DFT results

Calculations on half-Heusler LiInSn with PBEsol with spin–orbit coupling yield a resistivity rise at 300 K of 0.35 % per K, a resistivity at 77 K of 3.9 μΩ cm, a resistivity of 8nm wire along best of three axes at 300 K of 160 μΩ cm, a current weighted mean free path at 300 K of 49 nm, a Drude lifetime at 300 K of 61 fs and an electronic thermal conductivity by Wiedemann Franz at 300 K of 36 W/(m K).
With r²SCAN, we obtain for YCd3 (Cmcm, No. 63) a resistivity rise at 300 K of 0.34 % per K, a resistivity at 77 K of 4.0 μΩ cm, a resistivity of 8nm wire along best of three axes at 300 K of 26 μΩ cm, a current weighted mean free path at 300 K of 9.0 nm, a Drude lifetime at 300 K of 12 fs and an electronic thermal conductivity by Wiedemann Franz at 300 K of 38 W/(m K).
Calculations on Sc4AsTe3 (Cmmm, No. 65) with r²SCAN yield a resistivity rise at 300 K of 0.36 % per K, a resistivity at 77 K of 7.2 μΩ cm, a resistivity of 8nm wire along best of three axes at 300 K of 58 μΩ cm, a current weighted mean free path at 300 K of 5.4 nm, a Drude lifetime at 300 K of 12 fs and an electronic thermal conductivity by Wiedemann Franz at 300 K of 16 W/(m K).
Calculations on Th3P4-type La3Se4 with r²SCAN yield a resistivity rise at 300 K of 0.34 % per K, a resistivity at 77 K of 75 μΩ cm, a resistivity of 8nm wire along best of three axes at 300 K of 380 μΩ cm, a current weighted mean free path at 300 K of 0.91 nm, a Drude lifetime at 300 K of 3.4 fs and an electronic thermal conductivity by Wiedemann Franz at 300 K of 2.1 W/(m K).
Calculations on Sc2BC2 (I4/mmm, No. 139) with r²SCAN yield a resistivity rise at 300 K of 0.49 % per K, a resistivity at 77 K of 0.92 μΩ cm, a current weighted mean free path at 300 K of 8.0 nm, a Drude lifetime at 300 K of 16 fs, an electronic thermal conductivity by Wiedemann Franz at 300 K of 36 W/(m K) and a plasma energy of 3.9 eV.
With r²SCAN, we obtain for ThCr2Si2-type BaRu2As2 (I4/mmm, No. 139) a resistivity rise at 300 K of 0.36 % per K, a resistivity at 77 K of 4.9 μΩ cm, a resistivity of 8nm wire along best of three axes at 300 K of 51 μΩ cm, a current weighted mean free path at 300 K of 9.9 nm, a Drude lifetime at 300 K of 19 fs and an electronic thermal conductivity by Wiedemann Franz at 300 K of 26 W/(m K).
Calculations on CaPdSi (P21/c, No. 14) with r²SCAN yield a resistivity rise at 300 K of 0.36 % per K, a resistivity at 77 K of 11 μΩ cm, a resistivity of 8nm wire along best of three axes at 300 K of 84 μΩ cm, a current weighted mean free path at 300 K of 4.8 nm, a Drude lifetime at 300 K of 8.6 fs and an electronic thermal conductivity by Wiedemann Franz at 300 K of 11 W/(m K).
Calculations on Sn2Se3 (P-3m1, No. 164) with r²SCAN yield a resistivity rise at 300 K of 0.34 % per K, a resistivity at 77 K of 26 μΩ cm, a resistivity of 8nm wire along best of three axes at 300 K of 140 μΩ cm, a current weighted mean free path at 300 K of 3.8 nm, a Drude lifetime at 300 K of 6.0 fs and an electronic thermal conductivity by Wiedemann Franz at 300 K of 6.0 W/(m K).
Calculations on YNiB4 (I4/mmm, No. 139) with r²SCAN yield a resistivity rise at 300 K of 0.50 % per K, a resistivity at 77 K of 2.2 μΩ cm, a resistivity of 8nm wire along best of three axes at 300 K of 54 μΩ cm, a current weighted mean free path at 300 K of 7.6 nm, a Drude lifetime at 300 K of 19 fs and an electronic thermal conductivity by Wiedemann Franz at 300 K of 22 W/(m K).
With r²SCAN, we obtain for Sc3Ni4Si4 (Immm) a resistivity rise at 300 K of 0.40 % per K, a resistivity at 77 K of 3.6 μΩ cm, a resistivity of 8nm wire along best of three axes at 300 K of 41 μΩ cm, a current weighted mean free path at 300 K of 7.1 nm, a Drude lifetime at 300 K of 18 fs and an electronic thermal conductivity by Wiedemann Franz at 300 K of 21 W/(m K).
Calculations on ZrRu2 (P63/mmc) with r²SCAN yield a resistivity rise at 300 K of 0.36 % per K, a resistivity at 77 K of 19 μΩ cm, a resistivity of 8nm wire along best of three axes at 300 K of 98 μΩ cm, a current weighted mean free path at 300 K of 1.4 nm, a Drude lifetime at 300 K of 5.1 fs and an electronic thermal conductivity by Wiedemann Franz at 300 K of 6.3 W/(m K).
With r²SCAN, we obtain for Pd8In2Se (P4/mmm, No. 123) a resistivity rise at 300 K of 0.35 % per K, a resistivity at 77 K of 4.6 μΩ cm, a resistivity of 8nm wire along best of three axes at 300 K of 59 μΩ cm, a current weighted mean free path at 300 K of 15 nm, a Drude lifetime at 300 K of 23 fs and an electronic thermal conductivity by Wiedemann Franz at 300 K of 30 W/(m K).
With r²SCAN, we obtain for ScGe3 (Cmcm) a resistivity rise at 300 K of 0.36 % per K, a resistivity at 77 K of 3.3 μΩ cm, a resistivity of 8nm wire along best of three axes at 300 K of 29 μΩ cm, a current weighted mean free path at 300 K of 7.2 nm, a Drude lifetime at 300 K of 8.1 fs and an electronic thermal conductivity by Wiedemann Franz at 300 K of 35 W/(m K).
With r²SCAN, we obtain for Sc3NiPd2 (P4/mmm) a resistivity rise at 300 K of 0.35 % per K, a resistivity at 77 K of 2.3 μΩ cm, a resistivity of 8nm wire along best of three axes at 300 K of 16 μΩ cm, a current weighted mean free path at 300 K of 7.8 nm, a Drude lifetime at 300 K of 11 fs and an electronic thermal conductivity by Wiedemann Franz at 300 K of 63 W/(m K).
Calculations on LaCoGe3 (I4mm) with r²SCAN yield a resistivity rise at 300 K of 0.36 % per K, a resistivity at 77 K of 4.0 μΩ cm, a resistivity of 8nm wire along best of three axes at 300 K of 40 μΩ cm, a current weighted mean free path at 300 K of 8.7 nm, a Drude lifetime at 300 K of 15 fs and an electronic thermal conductivity by Wiedemann Franz at 300 K of 28 W/(m K).
Calculations on HoB2C2 (P4/mbm, No. 127) with r²SCAN yield a resistivity rise at 300 K of 0.47 % per K, a resistivity at 77 K of 1.4 μΩ cm, a resistivity of 8nm wire along best of three axes at 300 K of 34 μΩ cm, a current weighted mean free path at 300 K of 9.9 nm, a Drude lifetime at 300 K of 10 fs and an electronic thermal conductivity by Wiedemann Franz at 300 K of 43 W/(m K).
With PBEsol with spin–orbit coupling, we obtain for Ag3Sn (I4/mmm, No. 139) a resistivity rise at 300 K of 0.34 % per K, a resistivity at 77 K of 2.1 μΩ cm, a resistivity of 8nm wire along best of three axes at 300 K of 20 μΩ cm, a current weighted mean free path at 300 K of 12 nm, a Drude lifetime at 300 K of 11 fs and an electronic thermal conductivity by Wiedemann Franz at 300 K of 76 W/(m K).
With r²SCAN, we obtain for SrMg2Pd (Cmcm, No. 63) a resistivity rise at 300 K of 0.36 % per K, a resistivity at 77 K of 2.9 μΩ cm, a resistivity of 8nm wire along best of three axes at 300 K of 20 μΩ cm, a current weighted mean free path at 300 K of 11 nm, a Drude lifetime at 300 K of 14 fs and an electronic thermal conductivity by Wiedemann Franz at 300 K of 44 W/(m K).
With PBEsol with spin–orbit coupling, we obtain for YPtSn (P-62m, No. 189) a resistivity rise at 300 K of 0.35 % per K, a resistivity at 77 K of 6.8 μΩ cm, a resistivity of 8nm wire along best of three axes at 300 K of 29 μΩ cm, a current weighted mean free path at 300 K of 10 nm, a Drude lifetime at 300 K of 19 fs and an electronic thermal conductivity by Wiedemann Franz at 300 K of 22 W/(m K).
With r²SCAN, we obtain for LaNi2Al5 (Immm, No. 71) a resistivity rise at 300 K of 0.38 % per K, a resistivity at 77 K of 1.5 μΩ cm, a resistivity of 8nm wire along best of three axes at 300 K of 26 μΩ cm, a current weighted mean free path at 300 K of 15 nm, a Drude lifetime at 300 K of 18 fs and an electronic thermal conductivity by Wiedemann Franz at 300 K of 64 W/(m K).
Calculations on SrPtGe3 (I4mm, No. 107) with r²SCAN yield a resistivity rise at 300 K of 0.36 % per K, a resistivity at 77 K of 3.7 μΩ cm, a resistivity of 8nm wire along best of three axes at 300 K of 39 μΩ cm, a current weighted mean free path at 300 K of 8.7 nm, a Drude lifetime at 300 K of 9.8 fs and an electronic thermal conductivity by Wiedemann Franz at 300 K of 34 W/(m K).